Calculated properties

1. WH (tungsten hydride) in P63/mmc: DFT-r2SCAN energy above hull 191 meV/atom, cohesive energy 4.96 eV/atom, states at Fermi level 0.29 per eV per atom, unenhanced Sommerfeld coefficient 1.38 mJ/(mol K²), density 17.48 g/cm³, formation energy with spin-orbit coupling 0.198 eV/atom
2. Na2AgUSe4 (sodium silver uranium selenide) in P2/m: r2SCAN+rVV10 energy above hull 39 meV/atom, cohesive energy 3.91 eV/atom, states at Fermi level 0.45 per eV per atom, unenhanced Sommerfeld coefficient 8.40 mJ/(mol K²), density 6.08 g/cm³, formation energy with spin-orbit coupling -1.142 eV/atom
3. Cr-Pt-Al compound CrPt2Al4 in R-3m: DFT-r2SCAN energy above hull 0.0 meV/atom, cohesive energy 5.08 eV/atom, states at Fermi level 0.16 per eV per atom, unenhanced Sommerfeld coefficient 2.59 mJ/(mol K²), density 8.52 g/cm³, formation energy with spin-orbit coupling -0.897 eV/atom
4. La3Ni2Pt2Ge4 (lanthanum nickel platinum germanide) in Immm: DFT-r2SCAN energy above hull 9 meV/atom, cohesive energy 5.33 eV/atom, states at Fermi level 0.75 per eV per atom, unenhanced Sommerfeld coefficient 19.4 mJ/(mol K²), density 9.03 g/cm³, formation energy with spin-orbit coupling -0.962 eV/atom
5. La-Cu-Ag compound LaCu5Ag in Pnma: DFT-r2SCAN energy above hull 0.0 meV/atom, cohesive energy 3.90 eV/atom, states at Fermi level 0.44 per eV per atom, unenhanced Sommerfeld coefficient 7.28 mJ/(mol K²), density 8.55 g/cm³
6. La4Al in I4/m: DFT-r2SCAN energy above hull 51 meV/atom, cohesive energy 4.02 eV/atom, states at Fermi level 1.09 per eV per atom, unenhanced Sommerfeld coefficient 12.90 mJ/(mol K²), density 6.09 g/cm³
7. Ti3ZnN in Pm-3m: DFT-r2SCAN energy above hull 23 meV/atom, cohesive energy 5.04 eV/atom, states at Fermi level 0.61 per eV per atom, unenhanced Sommerfeld coefficient 7.20 mJ/(mol K²), density 5.43 g/cm³
8. Y-Ga-Bi compound Y6GaBi2 in P-62m: r2SCAN+rVV10 energy above hull 0.0 meV/atom, cohesive energy 4.54 eV/atom, states at Fermi level 0.72 per eV per atom, unenhanced Sommerfeld coefficient 15.30 mJ/(mol K²), density 6.60 g/cm³, formation energy with spin-orbit coupling -0.724 eV/atom
9. SrZnSbH in P4/nmm: DFT-r2SCAN energy above hull 94 meV/atom, cohesive energy 2.69 eV/atom, states at Fermi level 0.016 per eV per atom, unenhanced Sommerfeld coefficient 0.16 mJ/(mol K²), density 5.33 g/cm³, formation energy with spin-orbit coupling -0.657 eV/atom
10. Zr-Cu-Al compound Zr2Cu2Al in Cmmm: DFT-r2SCAN energy above hull 33 meV/atom, cohesive energy 4.87 eV/atom, states at Fermi level 0.71 per eV per atom, unenhanced Sommerfeld coefficient 8.35 mJ/(mol K²), density 6.63 g/cm³
11. Sr-Ir-Pd-Sn compound SrIrPdSn2 in P4/nmm: DFT-r2SCAN energy above hull 0.0 meV/atom, cohesive energy 4.56 eV/atom, states at Fermi level 0.51 per eV per atom, unenhanced Sommerfeld coefficient 6.00 mJ/(mol K²), density 9.06 g/cm³, formation energy with spin-orbit coupling -0.640 eV/atom
12. Ti-Mn-Rh compound Ti2MnRh in P4/mmm: DFT-r2SCAN energy above hull 0.0 meV/atom, cohesive energy 5.09 eV/atom, states at Fermi level 0.19 per eV per atom, unenhanced Sommerfeld coefficient 1.80 mJ/(mol K²), density 7.65 g/cm³